[r²SCAN] Ni₄Ge₃Si in P2₁/m, at 600 kelvin: frequency at 50% cumulative lattice thermal conductivity = 69 1/cm, frequency at 90% cumulative lattice thermal conductivity = 145 1/cm
[r²SCAN] La₄YN₅ in I4, at 300 kelvin: frequency at 50% cumulative lattice thermal conductivity = 72 1/cm, frequency at 90% cumulative lattice thermal conductivity = 262 1/cm
[r²SCAN] Y₆MoO₁₂ in R3̄, at 300 kelvin: frequency at 50% cumulative lattice thermal conductivity = 61 1/cm, frequency at 90% cumulative lattice thermal conductivity = 173 1/cm
[r²SCAN] BeCN₂ in I4̄m2, at 600 kelvin: frequency at 50% cumulative lattice thermal conductivity = 183 1/cm, frequency at 90% cumulative lattice thermal conductivity = 358 1/cm
[r²SCAN] Ca₃Ga₂Sn₂SiO₁₂ in I4₁/acd, at 600 kelvin: frequency at 50% cumulative lattice thermal conductivity = 63 1/cm, frequency at 90% cumulative lattice thermal conductivity = 181 1/cm
[r²SCAN] Ga2Al4O9 in P-3c1, at 300 K: frequency at 50% cumulative lattice thermal conductivity = 107 1/cm, frequency at 90% cumulative lattice thermal conductivity = 196 1/cm
[r²SCAN+U] NiPt₂O₆ in P3̄1m, at 300 kelvin: frequency at 50% cumulative lattice thermal conductivity = 88 1/cm, frequency at 90% cumulative lattice thermal conductivity = 168 1/cm
[r²SCAN] Mn₃TiS₆ in R3, at 300 kelvin: frequency at 50% cumulative lattice thermal conductivity = 58 1/cm, frequency at 90% cumulative lattice thermal conductivity = 141 1/cm
[r²SCAN] okayamalite (Ca₂SiB₂O₇), at 300 kelvin: frequency at 50% cumulative lattice thermal conductivity = 103 1/cm, frequency at 90% cumulative lattice thermal conductivity = 249 1/cm
[r²SCAN] SrMo₂O₄(AsO₄)₂ in P2₁/c, at 600 kelvin: frequency at 50% cumulative lattice thermal conductivity = 63 1/cm, frequency at 90% cumulative lattice thermal conductivity = 350 1/cm
[r²SCAN] Sc₅Ge₄ in Pnma, at 600 kelvin: frequency at 50% cumulative lattice thermal conductivity = 61 1/cm, frequency at 90% cumulative lattice thermal conductivity = 138 1/cm
[r²SCAN+U+rVV10] CsVCl₃ (cesium trichlorovanadate(II)) in P6₃/mmc, at 300 kelvin: frequency at 50% cumulative lattice thermal conductivity = 81 1/cm, frequency at 90% cumulative lattice thermal conductivity = 238 1/cm
[r²SCAN] Mo₃B₂ in P4/mbm, at 600 kelvin: frequency at 50% cumulative lattice thermal conductivity = 136 1/cm, frequency at 90% cumulative lattice thermal conductivity = 202 1/cm
[r²SCAN] Ca₂YW₂O₈(AsO₄) in I4₁/a, at 600 kelvin: frequency at 50% cumulative lattice thermal conductivity = 63 1/cm, frequency at 90% cumulative lattice thermal conductivity = 367 1/cm
[r²SCAN] NaMnAs in P4/nmm, at 600 kelvin: frequency at 50% cumulative lattice thermal conductivity = 61 1/cm, frequency at 90% cumulative lattice thermal conductivity = 149 1/cm
[r²SCAN+U] Gd₅V₂O₁₂ in C2, at 300 kelvin: frequency at 50% cumulative lattice thermal conductivity = 57 1/cm, frequency at 90% cumulative lattice thermal conductivity = 134 1/cm
[r²SCAN+rVV10] Ca₆N₂Te₃ in R3̄c, at 600 kelvin: frequency at 50% cumulative lattice thermal conductivity = 48 1/cm, frequency at 90% cumulative lattice thermal conductivity = 173 1/cm
[r²SCAN] NaSbO₃ (sodium metaantimonate) in Fd3̄m, at 300 kelvin: frequency at 50% cumulative lattice thermal conductivity = 74 1/cm, frequency at 90% cumulative lattice thermal conductivity = 269 1/cm
[r²SCAN] MgTa2O6 in P321, at 300 K: frequency at 50% cumulative lattice thermal conductivity = 55 1/cm, frequency at 90% cumulative lattice thermal conductivity = 145 1/cm
[r²SCAN] BaZnOS in Cmcm, at 300 K: frequency at 50% cumulative lattice thermal conductivity = 48 1/cm, frequency at 90% cumulative lattice thermal conductivity = 167 1/cm
[r²SCAN] Sc₂(SeO₃)₂(SeO₄) in P2₁/c, at 300 kelvin: frequency at 50% cumulative lattice thermal conductivity = 46 1/cm, frequency at 90% cumulative lattice thermal conductivity = 666 1/cm
[r²SCAN+rVV10] MoSeS (molybdenum sulfoselenide) in P6̄m2, at 600 kelvin: frequency at 50% cumulative lattice thermal conductivity = 93 1/cm, frequency at 90% cumulative lattice thermal conductivity = 153 1/cm
[r²SCAN] La₂OS₂ in Pnma, at 300 kelvin: frequency at 50% cumulative lattice thermal conductivity = 42 1/cm, frequency at 90% cumulative lattice thermal conductivity = 114 1/cm
[r²SCAN] SrHCl in P4/nmm, at 600 K: frequency at 50% cumulative lattice thermal conductivity = 78 1/cm, frequency at 90% cumulative lattice thermal conductivity = 147 1/cm